Simulation summary

DFT-r2SCAN gives Ge3 Pt4 Ti1 Y2 in P-4m2, No. 115 an E_above_hull of 88 meV atom⁻¹, a crystal binding energy relative to isolated atoms of 5.74 eV per atom, a DOS at the Fermi level of 0.75 per eV per atom, a band value of the electronic specific heat coefficient of 17.7 mJ/(mol K²), a mass density of 11.05 g/cc and a ΔE_f with SOC of -1.006 eV per atom. DFT-r2SCAN gives Pd2 Sn3 in P6₃/mmc, No. 194 an E_above_hull of 3 meV atom⁻¹, a crystal binding energy relative to isolated atoms of 4.00 eV per atom, a DOS at the Fermi level of 0.30 per eV per atom, a band value of the electronic specific heat coefficient of 3.50 mJ/(mol K²), a mass density of 8.79 g/cc and a ΔE_f with SOC of -0.395 eV per atom. PBEsol+DMFT predicts that the (100) surface of HoPd2Si2 in I4/mmm (4.1 Å film) has a coefficient of the T-linear term in the electronic heat capacity of 8.115 mJ/(mol K²). PET-OMAD-S (machine-learned potential) gives Hf1 Zn3 in Pm-3m, No. 221 a wavenumber of the lowest-lying optical phonon at the Brillouin zone centre (negative if imaginary) of 107.8 cm-1, an average linear CTE at 300 K of 9.057 10⁻⁶/K, a macroscopic Grüneisen parameter at 300 K of 0.811, an isobaric heat capacity at 300 K of 97.28 J/(mol K) and an entropy at 298.15 K of 157.24 J/(mol K). r2SCAN+rVV10 predicts that Ge1 La4 Se3 in I4/mmm, No. 139 has an E_above_hull of 0.0 meV atom⁻¹, a crystal binding energy relative to isolated atoms of 5.66 eV per atom, a DOS at the Fermi level of 0.39 per eV per atom, a band value of the electronic specific heat coefficient of 7.36 mJ/(mol K²) and a mass density of 6.24 g/cc. DFT-r2SCAN gives Zr2Ni4GaSb in P-3m1 an E_above_hull of 24 meV atom⁻¹, a crystal binding energy relative to isolated atoms of 5.02 eV per atom, a DOS at the Fermi level of 0.55 per eV per atom, a band value of the electronic specific heat coefficient of 10.32 mJ/(mol K²), a mass density of 8.35 g/cc and a ΔE_f with SOC of -0.596 eV per atom. r2SCAN+rVV10 predicts that Hf1 K2 Se6 U2 in C2/m, No. 12 has an E_above_hull of 20 meV atom⁻¹, a crystal binding energy relative to isolated atoms of 4.93 eV per atom, a DOS at the Fermi level of 0.05 per eV per atom, a band value of the electronic specific heat coefficient of 1.2 mJ/(mol K²), a mass density of 5.94 g/cc and a ΔE_f with SOC of -1.574 eV per atom. DFT-r2SCAN gives Al2 Co1 Fe1 in Fm-3m, No. 225 a wavenumber of the lowest-lying optical phonon at the Brillouin zone centre (negative if imaginary) of 258.9 cm-1, an average linear CTE at 300 K of 8.043 10⁻⁶/K, a macroscopic Grüneisen parameter at 300 K of 1.519, an isobaric heat capacity at 300 K of 87.28 J/(mol K) and an entropy at 298.15 K of 82.04 J/(mol K). DFT-r2SCAN gives B6 Ho2 Ru1 in Pbam, No. 55 an E_above_hull of 0.0 meV atom⁻¹, a DOS at the Fermi level of 0.08 per eV per atom, a band value of the electronic specific heat coefficient of 1.80 mJ/(mol K²) and a mass density of 8.68 g/cc. DFT-r2SCAN predicts that Fe1 Rh4 Si2 in R-3m, No. 166 has an E_above_hull of 0.0 meV atom⁻¹, a crystal binding energy relative to isolated atoms of 5.79 eV per atom, a DOS at the Fermi level of 0.30 per eV per atom, a band value of the electronic specific heat coefficient of 4.97 mJ/(mol K²) and a mass density of 9.11 g/cc. DFT-r2SCAN predicts that Ga2 In2 Mg1 in P4/mbm, No. 127 has an E_above_hull of 98 meV atom⁻¹, a crystal binding energy relative to isolated atoms of 2.43 eV per atom, a DOS at the Fermi level of 0.42 per eV per atom, a band value of the electronic specific heat coefficient of 4.95 mJ/(mol K²) and a mass density of 5.94 g/cc. DFT-r2SCAN predicts that Cu1 Dy1 Sn1 in P6₃/mmc, No. 194 (remark: 4f levels left out) has an E_above_hull of 52 meV atom⁻¹, a DOS at the Fermi level of 0.27 per eV per atom, a band value of the electronic specific heat coefficient of 1.95 mJ/(mol K²), a mass density of 8.83 g/cc and a ΔE_f with SOC of -0.628 eV per atom.